Q: What does r2SCAN give for Ca₂NiRhGe₂ in P-4m2?
A: The permittivity at 633 nm (ε1) is 0.71 and the permittivity at 633 nm (ε2) is 14.

Q: What does r2SCAN give for BaMgAg₂Ga in Imm2?
A: The field gradient Vzz (Ba) is -3.46 ×10²¹ V/m², the field gradient's asymmetry (Ba) is 0.50, the quadrupole coupling size (Ba) is 19.7 MHz, the highest NQR line (Ba) is 10.3 MHz, the field gradient Vzz (Mg) is 0.90 ×10²¹ V/m² and the field gradient's asymmetry (Mg) is 0.66.

Task: estimate the r2SCAN result for ZrGa on β-Ga2O3(100).
Answer: interface energy -0.80 J/m²

Task: estimate the r2SCAN result for BaMg₄Si₃ in P4/mmm.
Answer: mean phonon frequency (Ba) 89 cm-1, mean phonon frequency (Mg) 218 cm-1 and mean phonon frequency (Si) 242 cm-1

Q: What does r2SCAN give for Sr2Pt3Ge in R-3m?
A: The states at the Fermi level is 0.50 per eV per atom.

Q: What does r2SCAN give for Cr₅Fe₃ in Cmmm?
A: The states at the Fermi level per eV per atom of its element (Cr 3d) is 0.15 and the states at the Fermi level per eV per atom of its element (Fe 3d) is 0.63.

Q: What does r2SCAN give for YRu₂BC in Cmcm?
A: The plasma frequency is 3.78 eV, the rms Fermi velocity is 3.15 ×10⁵ m/s, the resistivity times mean free path is 12.1 ×10⁻¹⁶ Ω m², the lowest plasma frequency is 2.81 eV, the highest plasma frequency is 4.20 eV and the resistivity times mean free path along best axis is 9.45 ×10⁻¹⁶ Ω m².

Q: What does r2SCAN+U give for thortveitite-type Mn₂As₂O₇?
A: The hole mass (along b) is 3.0 m_e, the hole mass (at 30° from the normal to the bc plane) is 6.0 m_e and the hole mass (at 30° from c) is 13 m_e.